DFT results

Crystal, Space group, Functional, Calculated band gap [eV]
Ca₃Ac₂Sb₃O₁₄, C2/m, hybrid DFT (HSE06), 0.00
K₃PbMn₂Cl₉, P-3m1, hybrid DFT (HSE06), 4.57